Q: What does r²SCAN+rVV10 give for K2CrHf2Se6 (space group C2/m)?
A: The electron mass 2° off the a-axis is 1.0 m_e, the b-axis electron effective mass is 1.5 m_e and the electron mass 2° off the ab-plane normal is 21 m_e.